First-principles data

According to DFT (r2SCAN), Pt₁₅IrTi₁₆Ge₁₆ (I-43m) has a volume of the conventional unit cell (96 atoms) of 1682 Å³.

At the DFT (r2SCAN) level, PtPbBi (P-62m) shows a volume of the conventional unit cell (Z = 3) of 221.0 Å³.

At the r2SCAN+U level, Co3Mn7O11 (P1) shows a volume of the conventional unit cell (21 atoms) of 228.3 Å³.

According to DFT (r2SCAN), TiAlLa₃S₇ (P6₃) has a volume of the conventional unit cell of 557.3 Å³ and a number of formula units Z of 2.

According to r2SCAN+U, VTiSr₃O₇ (I4mm) has a volume of the conventional unit cell (24 atoms) of 306.5 Å³ and a volume per atom of 12.77 Å³.

According to DFT (PBEsol), NbRuO₄ (Cmmm) has a volume of the conventional unit cell of 132.5 Å³ and a number of formula units Z of 2.

At the DFT (r2SCAN) level, Ca₃Si₄ (Immm) shows a volume of the conventional unit cell of 312.3 Å³, a number of formula units Z of 2 and a volume per atom of 22.31 Å³.

According to hybrid DFT (HSE06), Sn₂CuAg (P4/mmm) has a volume of the conventional unit cell (Z = 1) of 81.46 Å³.

According to DFT (r2SCAN), Ge₂BiSbS₅ (Cm) has a volume of the conventional unit cell of 452.1 Å³ and a number of formula units Z of 2.

According to vdW-DF2, CdGaBiSe (R3m) has a volume of the conventional unit cell (hexagonal axes) of 417.0 Å³, a number of formula units Z of 3 and a volume per atom of 34.75 Å³.

According to DFT (PBEsol), Mg2CdHg2Te5 (C2221) has a volume of the conventional unit cell of 1358 Å³ and a number of atoms in the cell of 40.

According to DFT (r2SCAN), Mo₃Ge₄Si₂ (I4/mmm) has a volume of the conventional unit cell (18 atoms) of 260.6 Å³ and a volume per atom of 14.48 Å³.

According to DFT (PBEsol), YFe2GaC (Cmcm) has a volume of the conventional unit cell (Z = 4) of 271.4 Å³ and a volume per atom of 13.57 Å³.

At the r2SCAN+rVV10 level, SrBaSiS₄ (P2₁/m) shows a volume of the conventional unit cell (Z = 2) of 356.2 Å³ and a volume per atom of 25.44 Å³.

According to DFT (r2SCAN), SrCaRh2In4 (Amm2) has a volume of the conventional unit cell of 369.8 Å³ and a number of atoms in the cell of 16.

At the HSEsol level, PbSnAg₆Ba₂ (Amm2) shows a volume of the conventional unit cell of 514.0 Å³ and a number of atoms in the cell of 20.

According to r2SCAN+rVV10, Cd₂HgS₃ (Cc) has a volume of the conventional unit cell of 604.6 Å³ and a number of atoms in the cell of 24.

At the PET-MAD-S 1.6 (machine-learned potential) level, Bi₂AgF₈ (C2/m) shows a volume of the conventional unit cell of 297.8 Å³, a number of atoms in the cell of 22 and a volume per atom of 13.54 Å³.

At the DFT (PBEsol) level, NbCu (Pm-3m) shows a volume of the conventional unit cell (Z = 1) of 29.47 Å³.

According to PET-OMat-S (machine-learned potential), SnInPd (P3m1) has a volume of the conventional unit cell (3 atoms) of 66.55 Å³.

According to DFT (PBEsol), Ruddlesden-Popper distrontium titanate (I4/mmm) has a volume of the conventional unit cell (14 atoms) of 188.4 Å³.

According to MACE-MPA-0+D3(BJ) (machine-learned potential), Sr3MgNb2O9 (P-3m1) has a volume of the conventional unit cell of 195.8 Å³ and a number of formula units Z of 1.

According to DFT (r2SCAN), cubic Laves phase lanthanum dialuminide has a volume of the conventional unit cell (Z = 8) of 537.5 Å³.

At the DFT (r2SCAN) level, KAlF4 (Ima2) shows a volume of the conventional unit cell of 986.4 Å³, a number of atoms in the cell of 72 and a volume per atom of 13.70 Å³.